HSE06 run on bixbyite Dy2O3, B_O center (remark: further charges may be stable; 4f levels left out) finished: ε(3+/2+) − E_v = 3.61 eV, E_c − ε(3+/2+) = 1.87 eV, ε(2+/0) − E_v = 4.19 eV, E_c − ε(2+/0) = 1.30 eV, ε(0/-) − E_v = 4.35 eV, E_c − ε(0/-) = 1.14 eV
r²SCAN+rVV10 run on melt-quenched amorphous CH (atomic ratio C:H = 92:8, mass density 3.156 g cm⁻³) (remark: a learned potential made the glass) finished: elastic modulus (E) = 762.504 GPa, mean number of nearest neighbours = 3.781, average bond length = 1.520 Å, ΔE_f = 0.520 eV/atom, calculated pressure = 15.569 GPa
r2SCAN run on K2ReH9 (space group P-62m) finished: calculated direct gap E_g^dir = 5.75 eV, calculated band gap in the presence of spin-orbit coupling = 5.55 eV
r2SCAN run on LiCu(SO4)(OH) (space group P21/m) finished: V/N = 11.1 A^3/atom
r²SCAN+rVV10 shifted to the HSE06 gap run on 3R-TaSe2 (space group R3m) finished: calculated absorption onset relative to the band gap = 0.12 eV, absorption threshold for vertical transitions at α = 10 μm⁻¹ = 0.67 eV, direct absorption coefficient at 589 nm = 10 per μm, ideal solar cell efficiency for a 0.5 μm thick absorber with direct absorption only = 11.6 %
RPA@r²SCAN run on Nb3Ru (space group Fm-3m) finished: ΔE_f = -0.22 eV/atom
r²SCAN with HSE06 band edges run on TiO2-II, V_O center (remark: further charges may be stable) finished: N_unpaired (q = +2) = 0.00, N_unpaired (q = +1) = 1
r²SCAN+U run on CsMo2O2(PO4)(P2O7) (space group P2/c, monoclinic) finished: E above hull = 0.0 meV per atom, volumetric mass density = 3.61 g/cm^3